Calculated properties

Formula, Symmetry, System, Theory, Remark, Result
V3AlN, "Cmcm, no. 63", lattice parameters set to V3GaN values, r2SCAN, -, N(E) within ~0.2 eV of E_F 0.766 states/eV per atom
scandium aluminate, "R32, no. 155", -, PET-OMAD-S (machine-learned potential), -, lowest optical phonon frequency at Γ (imaginary shown as negative) 208.6 cm⁻¹; average κ_L at room temperature 10.55 W/m·K; lattice contribution to the thermal conductivity normal to the c axis at room temperature 11.21 W/m·K; κ_ph ∥ c at room temperature 9.251 W/m·K; orientation-averaged phonon thermal conductivity at room temperature for isotopically pure material 10.56 W/m·K
AgNi2AlO4, I-42m, -1.2% biaxial strain in the (110) plane, r2SCAN, "doubtful: the cells may differ in a second way, such as a distortion that only some of them made, so their differences needn't come from the stated change; without LO-TO splitting", highest Γ-point phonon frequency 719 cm⁻¹
SnGe2Se3, "P3m1, no. 156", -, r2SCAN+rVV10, -, elastic stiffness C11 97.9 GPa; elastic stiffness C12 24.5 GPa; elastic stiffness C13 26.7 GPa; elastic stiffness C33 34.9 GPa; elastic stiffness C44 32.8 GPa; elastic stiffness C14 22.5 GPa